AgGaOS in R3m was studied in MACE-MPA-0 (machine-learned potential), where its volume of the unit cell (hexagonal axes, 12 atoms) equals 177.0 Å³. Mg2Rh5GaB2 in P4/mbm was studied in r2SCAN, where its volume of the unit cell (Z = 2) equals 253.4 Å³. Ac2Hg3O6 in C2/m was studied in r2SCAN, where its volume of the unit cell equals 421.1 Å³ and its number of formula units Z equals 2. Within r2SCAN, Mn4Fe8CoNi in C2 is found to have a volume of the unit cell (28 atoms) of 352.3 Å³. InAl2Bi3 in Imm2 was studied in r2SCAN, where its volume of the unit cell equals 410.6 Å³, its number of atoms in the cell equals 12 and its volume per atom equals 34.22 Å³. BaSr2Cu3As3 in R32 was studied in MS-B86bl, where its volume of the unit cell (hexagonal axes) equals 641.2 Å³, its number of atoms in the cell equals 27 and its volume per atom equals 23.75 Å³. Ni2ZrSb in P63/mmc was studied in PBE, where its volume of the unit cell (Z = 2) equals 129.2 Å³. LiRuF6 in R-3 was studied in r2SCAN, where its volume of the unit cell (hexagonal axes) equals 295.7 Å³, its number of atoms in the cell equals 24 and its volume per atom equals 12.32 Å³.